Crystal	Symmetry	Method	Remark	Result
Rb4H2BrCl	P2/m	r²SCAN+rVV10	-	cell volume V (Z = 1) 257.0 Å³
Bi₂O₂S	P3̄m1	r²SCAN	-	cell volume V (5 atoms) 92.58 Å³; volume per atom 18.52 Å³
ThCr2Si2-type BaRh₂As₂	-	r²SCAN	-	cell volume V (10 atoms) 214.1 Å³
Zr₅AsSe₄	I4/mmm	r²SCAN+rVV10	-	cell volume V (20 atoms) 412.2 Å³; volume per atom 20.61 Å³
Ge₅S₃Se₂	Immm	PBEsol	-	cell volume V 400.3 Å³; number of formula units Z 2
In2PSb	Pmc21	HSE06	-	cell volume V (8 atoms) 240.3 Å³
Nb3VO8	P2/m	SevenNet-0 (machine-learned potential)	-	cell volume V 147.5 Å³; number of atoms in the cell 12
NiPd₂Te₂	Ibam	r²SCAN+rVV10	-	cell volume V 367.0 Å³; number of formula units Z 4
Y₂Sc₃Ga₂N₇	Imm2	PBE	-	cell volume V 337.8 Å³; number of formula units Z 2
PdSnBi	R3̄m	HSE06+D3(BJ)	-	cell volume V (hexagonal axes, Z = 6) 416.4 Å³
Cu2HgSiTe2Se2	Fmm2	r²SCAN+rVV10	-	cell volume V 796.5 Å³; number of formula units Z 4
Mg₃Zn₂SeTe₄	R3m	PET-OMAD-S (machine-learned potential)	-	cell volume V (hexagonal axes) 894.8 Å³; number of atoms in the cell 30; volume per atom 29.83 Å³
Y₂ZnAl	Fm3̄m	HSEsol	-	cell volume V (16 atoms) 361.8 Å³; volume per atom 22.61 Å³
NdCr₄P₄	P4₂/nmc	PBE	-	cell volume V 253.1 Å³; number of formula units Z 2
Ga₄P₃Bi	I4̄2m	PBEsol	-	cell volume V (Z = 2) 359.2 Å³; volume per atom 22.45 Å³
Lu₃AlO₆	Cm	MACE-MPA-0 (machine-learned potential)	-	cell volume V (20 atoms) 270.6 Å³
ZrCd	P4/nmm	PBEsol	-	cell volume V 84.16 Å³; number of formula units Z 2
Zr₆TaIn₃C₆Bi₂	P2/m	r²SCAN+rVV10	-	cell volume V (36 atoms) 635.8 Å³
Y2ScInN	P4/mmm	PET-OMat-S (machine-learned potential)	-	cell volume V 104.6 Å³; number of formula units Z 1
delta-TaN	Fm-3m	PET-OMat-S (machine-learned potential)	-	cell volume V (8 atoms) 86.28 Å³; volume per atom 10.79 Å³
V₆TaMo	P4/mmm	LAK	-	cell volume V 119.1 Å³; number of atoms in the cell 8
Ga₅As₃Te₃	Cm	r²SCAN+rVV10	-	cell volume V 572.7 Å³; number of atoms in the cell 22; volume per atom 26.03 Å³
ordered MoS₀.₅Se₁.₅	P3m1	GFN1-xTB (tight binding)	doubtful: it relaxed to a cell whose proportions differ from the given one's by over 8%	cell volume V 117.6 Å³; number of atoms in the cell 6; volume per atom 19.60 Å³
Nb₈B₃C	C2/m	MACE-MPA-0 (machine-learned potential)	-	cell volume V (24 atoms) 346.5 Å³
CuCo₂Ni₂	C2/m	r²SCAN	-	cell volume V (10 atoms) 107.4 Å³
NaBH4	Cmcm	LDA	-	cell volume V (24 atoms) 214.8 Å³
Bi2CdS4	C2/m	RPBE	-	cell volume V (Z = 4) 794.9 Å³; volume per atom 28.39 Å³
InGaPAs	Pmm2	PBEsol	-	cell volume V 96.53 Å³; number of formula units Z 1; volume per atom 24.13 Å³
Ag2BiGaO4	P-3m1	LDA	-	cell volume V (Z = 1) 114.4 Å³; volume per atom 14.31 Å³
ScInGaCrO₆	R3	PET-OMat-S (machine-learned potential)	-	cell volume V (hexagonal axes, 30 atoms) 341.2 Å³; volume per atom 11.37 Å³
GeSe₃S	P1	r²SCAN+rVV10	-	cell volume V 2110 Å³; number of atoms in the cell 80
Mn3GaN	Pm-3m	r²SCAN	-	cell volume V (5 atoms) 63.25 Å³; volume per atom 12.65 Å³